{"compound": "plumbous iodide (PbI2)", "space_group": "R3m", "method": "G0W0 with the Bethe-Salpeter equation (from r2SCAN)", "remark": "estimated for the indirect exciton, with the direct one at 3.50 eV", "calculated E_g^opt (G0W0+BSE) [eV]": 3.23, "measured": "PbI2 (2H, P-3m1): band gap = 2.53 eV"}
{"compound": "calcium silicon nitride (CaSiN2)", "space_group": "I-42d", "method": "G0W0 with the Bethe-Salpeter equation (from r2SCAN)", "remark": "estimated for the indirect exciton, with the direct one at 5.82 eV", "calculated E_g^opt (G0W0+BSE) [eV]": 5.58, "measured": "CaSiN2 (orthorhombic, Pbca): optical gap = 4.16 eV (powder, diffuse reflection spectrum)"}
{"compound": "KLaO2", "space_group": "R-3m", "method": "G0W0 with the Bethe-Salpeter equation (from r2SCAN)", "calculated E_g^opt (G0W0+BSE) [eV]": 5.18, "lowest zero-momentum exciton energy E_X (G0W0/BSE) [eV]": 5.18, "calculated electron–hole binding energy counted in the optical gap E_opt [eV]": 0.67}
{"compound": "Pb5(AsO4)3Cl", "space_group": "P63/m", "method": "G0W0 with the Bethe-Salpeter equation (from r2SCAN)", "remark": "estimated for the indirect exciton, with the direct one at 4.82 eV", "calculated E_g^opt (G0W0+BSE) [eV]": 4.55}
{"compound": "α-silver vanadium trioxide", "method": "G0W0 with the Bethe-Salpeter equation (from r2SCAN)", "remark": "estimated for the indirect exciton, with the direct one at 2.90 eV", "calculated E_g^opt (G0W0+BSE) [eV]": 2.68}
{"compound": "RbLiBeF4", "space_group": "P6_3", "method": "G0W0 with the Bethe-Salpeter equation (from r2SCAN)", "calculated E_g^opt (G0W0+BSE) [eV]": 10.27, "lowest zero-momentum exciton energy E_X (G0W0/BSE) [eV]": 10.32, "calculated electron–hole binding energy counted in the optical gap E_opt [eV]": 1.80}